formula	space group	case	measured	method	remark	result
trigonal La2O2S(0001) on top of tetragonal LuPO4(100)	-	-	-	r2SCAN+rVV10	-	interface separation energy 1.06 J m-2; shortest interatomic distance across the interface 2.11 Å; interface dipole Δ -1.25 eV
SrLa2Rh9	R-3m	-	-	r2SCAN meta-GGA	-	absolute value of eQV_zz/h at the lanthanum nucleus 7.84 MHz; maximum lanthanum nuclear quadrupole resonance (NQR) frequency 1.68 MHz
cadmium chloride hydroxide	P6_3mc	-	-	r2SCAN and r2SCAN+rVV10	signs depend on the cell's orientation	purely electronic Pockels coefficient r33 -1.39 pm/V; purely electronic Pockels coefficient r51 0.28 pm/V; purely electronic Pockels coefficient r13 0.27 pm/V
Y2PtGe3	Fmmm	-	-	r2SCAN meta-GGA	-	interband imaginary permittivity ε″ at 3 eV 14; interband imaginary permittivity ε″ at 5 eV 8.0
cubic Gd2O3(110) on top of vacancy-ordered double perovskite Cs2ZrCl6(110)	-	-	-	r2SCAN+rVV10	-	interface separation energy 0.31 J m-2; shortest interatomic distance across the interface 2.76 Å; interface dipole Δ -0.63 eV
PbSnSSe	R3m	-	-	PET-OMat-S (machine-learned potential)	-	enthalpy of formation -0.5 eV per atom
YBi2InO6	P2_1/c	temperature: 300 K	-	r2SCAN meta-GGA	-	3rd-order/2nd-order force ratio in percent for thermal displacements with classical statistics 16; percent 4-phonon contribution to τ⁻¹ of heat-carrying phonons 15; coherences' conductivity κC as a percentage of total lattice thermal conductivity 13
Ru2VO4F2	Pmn21	-	-	r2SCAN+U	-	density 5.99 g/cm3; ΔE vs. competing phases 71 meV/atom; density of states at the Fermi level 0.23 per eV per atom
pyrite-type copper diselenide	-	-	-	r2SCAN meta-GGA	-	EFG Vzz (Cu) 0.54 ×10²¹ V/m²; quadrupole asymmetry parameter for copper 0.00; absolute value of eQV_zz/h at the copper nucleus 2.87 MHz; maximum copper nuclear quadrupole resonance (NQR) frequency 1.43 MHz; EFG Vzz (Se) 37.7 ×10²¹ V/m²; quadrupole asymmetry parameter for selenium 0.00
Sc4InAl2N7	R3m	-	-	DFT (PBEsol)	-	atomic volume 11 Å³ per atom
KInSnCl4	I4mm	-	-	r2SCAN+rVV10 shifted to the HSE06 gap	-	long-wavelength limit of the optical refractive index n∞ 2.06; ε_inf 4.26; index of refraction at 589 nm 2.51; Δn(λ → ∞) 0.084; birefringence Δn at 589 nm 0.562; direct absorption onset at α = 1 μm⁻¹ 2.14 eV
ordered In0.75Al0.25As	P-43m	-	-	r2SCAN meta-GGA	-	enthalpy of formation -0.4 eV per atom
Cu2SiSeS2	Imm2	electrons	-	HSE06 + spin-orbit coupling	-	absolute Seebeck coefficient S(T = 300 K) at doping level N = 1e+18 cm⁻³ -494 μV/K; absolute Seebeck coefficient S(T = 300 K) at doping level N = 1e+19 cm⁻³ -300 μV/K; absolute Seebeck coefficient S(T = 300 K) at doping level N = 1e+20 cm⁻³ -131 μV/K; absolute Seebeck coefficient S(T = 300 K) at doping level N = 1e+21 cm⁻³ -31 μV/K
MgHfNiPt	F-43m	-	-	r2SCAN meta-GGA	-	5d orbital population per Hf atom (occupied states) 3.3; hafnium 5d band centre (filled states only, Fermi level at zero) -2.98 eV; 3d orbital population per Ni atom (occupied states) 8.9; nickel 3d band centre (filled states only, Fermi level at zero) -1.95 eV; 5d orbital population per Pt atom (occupied states) 9.0; platinum 5d band centre (filled states only, Fermi level at zero) -4.20 eV
Hf2TiPd4Sb4	I-42m	-	-	r2SCAN meta-GGA	-	electron effective mass 1.00 mₑ
Ba2Ca3Bi4	P21/c	-	-	r2SCAN + spin-orbit coupling	The undoped crystal's own electrons and holes change the coefficient by 10 μV/K or more up to 10¹⁸ per cm³ at 300 K, up to 10¹⁹ at 600 K and up to 10²⁰ at 900 K, and the second set's often at heavier doping and lower temperature too. Those values hang on the gap, and on giving electrons and holes the same relaxation time. r2SCAN usually makes a gap too narrow. HSE06 gives these bands a gap of 0.31 eV	undoped conductivity-to-relaxation-time ratio in the third most conductive principal direction at 300 K 0.020 ×10¹⁸ per Ω m s; undoped conductivity-to-relaxation-time ratio in the third most conductive principal direction at 600 K 0.47 ×10¹⁸ per Ω m s; undoped conductivity-to-relaxation-time ratio in the third most conductive principal direction at 900 K 1.4 ×10¹⁸ per Ω m s
Hf3Al2B4	R32	-	-	BEEF-vdW	-	atomic volume 12 Å³ per atom
BaMgBeAl2N4	I4/m	-	-	r2SCAN meta-GGA	-	atomic volume 12 Å³ per atom
Rh2PdIn3	P-3m1	-	-	r2SCAN meta-GGA	-	enthalpy of formation -0.5 eV per atom
C14H6N4O7	P21	-	-	r2SCAN+rVV10	-	2p orbital population per C atom (occupied states) 2.6; occupied C 2p band centre relative to the VBM -4.93 eV; 1s orbital population per H atom (occupied states) 0.7; occupied H 1s band centre relative to the VBM -5.20 eV; 2p orbital population per O atom (occupied states) 4.3; occupied O 2p band centre relative to the VBM -3.90 eV
cubic YSb(100) on top of tetragonal CsAgO(110)	-	-	-	r2SCAN+rVV10	this method failed a lab check: work of separation	interface separation energy 0.54 J m-2
hexagonal ZnO(0001)A with a hexagonal AlN(0001)B overlayer, fit 3	-	-	the interface of AlN with ZnO: valence band offset = 0.4 eV (in size, film, ZnO grown by plasma-enhanced MBE, XPS), conduction band offset = 3.3 eV (AlN's edge is the higher, film, ZnO grown by plasma-enhanced MBE, XPS)	HSE06 hybrid DFT	this method missed its lab check	Ev(AlN) - Ev(ZnO) -0.43 eV; Ec(AlN) - Ec(ZnO) 2.68 eV
interface between MoSi2 and Si(110), with interfacial Ca	-	-	-	r2SCAN with HSE06 band edges	this method failed its lab check	Schottky barrier Φn 0.37 eV; Schottky barrier Φp 0.75 eV
BaGeO3	P212121	-	-	r2SCAN meta-GGA	-	rms displacement of O along the a axis at 298 K 0.108 Å; rms vibrational amplitude of O in the b direction at 298 K 0.119 Å; root mean square atomic displacement (O, ∥ c, 298 K) 0.125 Å